| Formula | Space group | Method | ΔE_f [eV per atom] |
|---|---|---|---|
| Ga2 La4 N1 | #139 | r2SCAN | -0.8 |
| As1 Cd1 O1 Y1 | #129 | HSE06 | -1.8 |